DFT results

When Rh2SeSCl2 [Cm] is calculated with r2SCAN+rVV10, the volume of the conventional unit cell is 240.6 Å³, the number of atoms in the cell is 12 and the volume per atom is 20.05 Å³.
We ran DFT (r2SCAN) on Na3ReN3 [Cmcm, #63] and found that its volume of the conventional unit cell is 425.3 Å³ and its number of atoms in the cell is 28.
We ran r2SCAN+D3(BJ) on SnW2MoS8 [P3m1, #156] and found that its volume of the conventional unit cell is 227.6 Å³, its number of formula units Z is 1 and its volume per atom is 18.97 Å³.
When CsAuF2 [R-3m, #166] is calculated with PET-MAD-S 1.6 (machine-learned potential), the volume of the conventional unit cell (hexagonal axes) is 234.5 Å³ and the number of formula units Z is 3.
We ran DFT-PBEsol on Al3P2Sb [P3m1, #156] and found that its volume of the conventional unit cell (Z = 1) is 138.9 Å³ and its volume per atom is 23.15 Å³.
When PbCdO2 [P4mm, #99] is calculated with rev-vdW-DF2, the volume of the conventional unit cell is 71.33 Å³ and the number of atoms in the cell is 4.
We ran DFT-PBEsol on Ba4Cl5F3 [Pm, #6] and found that its volume of the conventional unit cell is 296.4 Å³ and its number of atoms in the cell is 12.
When Mn5Ni8Sn3 [R-3m, #166] is calculated with DFT (r2SCAN), the volume of the conventional unit cell (hexagonal axes, Z = 3) is 641.3 Å³.
When Sc3SeS2 [Immm, #71] is calculated with DFT-PBEsol, the volume of the conventional unit cell is 214.9 Å³ and the number of formula units Z is 2.
When La4PdNi [P4/mcc, #124] is calculated with DFT-PBEsol, the volume of the conventional unit cell (Z = 2) is 318.1 Å³ and the volume per atom is 26.51 Å³.
We ran DFT (LDA) on YSc3In2P3N3 [C2/m] and found that its volume of the conventional unit cell (Z = 2) is 403.2 Å³.
When strontium aluminum niobate (Sr2AlNbO6) [Fm-3m, #225] is calculated with DFT (r2SCAN), the volume of the conventional unit cell (Z = 4) is 472.4 Å³.
When Cd4MgSe2Te3 [Imm2] is calculated with DFT-PBEsol, the volume of the conventional unit cell is 631.2 Å³, the number of atoms in the cell is 20 and the volume per atom is 31.56 Å³.
We ran DFT (r2SCAN) on IrPd2Pt6 [C2/m] and found that its volume of the conventional unit cell is 271.3 Å³, its number of formula units Z is 2 and its volume per atom is 15.07 Å³.
We ran HSE06+D3(BJ) on TiPtTe4 [P-3m1, #164] and found that its volume of the conventional unit cell is 146.4 Å³ and its number of formula units Z is 1.
We ran SevenNet-l3i5 (machine-learned potential) on sodium hydrogen selenate (NaHSeO4) [I-4, #82] and found that its volume of the conventional unit cell (Z = 2) is 173.9 Å³.
We ran LAK on MoRuAu [I4mm, #107] and found that its volume of the conventional unit cell is 98.95 Å³, its number of formula units Z is 2 and its volume per atom is 16.49 Å³.
When RbPrTe4 [P4/nbm, #125] is calculated with r2SCAN+rVV10, the volume of the conventional unit cell (Z = 2) is 441.8 Å³.
We ran rev-vdW-DF2 on Al4TeSeS2 [P1, #1] and found that its volume of the conventional unit cell (16 atoms) is 405.8 Å³.
We ran DFT (r2SCAN) on La16ThScZn18Si18 [P-6, #174] and found that its volume of the conventional unit cell is 1200 Å³, its number of atoms in the cell is 54 and its volume per atom is 22.23 Å³.
When NaLi2LaBi2 [P-3m1, #164] is calculated with DFT-PBEsol, the volume of the conventional unit cell is 151.5 Å³, the number of formula units Z is 1 and the volume per atom is 25.25 Å³.
When CdHgS2 [P-4m2, #115] is calculated with DFT-PBE, the volume of the conventional unit cell is 106.3 Å³, the number of formula units Z is 1 and the volume per atom is 26.57 Å³.
We ran DFT-PBE on InGaN2 [R3m, #160] and found that its volume of the conventional unit cell (hexagonal axes, 12 atoms) is 166.9 Å³.
When NiInSn [I4/mmm] is calculated with DFT (LDA), the volume of the conventional unit cell is 222.1 Å³ and the number of atoms in the cell is 12.
When In2AlAs3 [I-4m2, #119] is calculated with PET-MAD-S 1.6 (machine-learned potential), the volume of the conventional unit cell is 317.3 Å³ and the number of formula units Z is 2.
We ran r2SCAN+D3(BJ) on C23H11F5Te2S2 [P-1, #2] and found that its volume of the conventional unit cell (Z = 2) is 1060 Å³.
When Mg2SbAs3 [Cmc21, #36] is calculated with DFT-PBEsol, the volume of the conventional unit cell (24 atoms) is 660.4 Å³.
When AuScO [P-1, #2] is calculated with DFT (r2SCAN), the volume of the conventional unit cell is 1065 Å³ and the number of atoms in the cell is 72.
We ran DFT (r2SCAN) on Sr2IrAl [Amm2, #38] and found that its volume of the conventional unit cell is 234.2 Å³ and its number of atoms in the cell is 8.
We ran DFT (r2SCAN) on TiGeSe [P4/nmm, #129] and found that its volume of the conventional unit cell (6 atoms) is 102.5 Å³.
When Y2Fe2CGe2 [C2/m, #12] is calculated with DFT-PBEsol, the volume of the conventional unit cell (14 atoms) is 219.1 Å³ and the volume per atom is 15.65 Å³.
When Ru2PtNiAl4 [Pmm2, #25] is calculated with DFT-PBEsol, the volume of the conventional unit cell (Z = 1) is 104.6 Å³.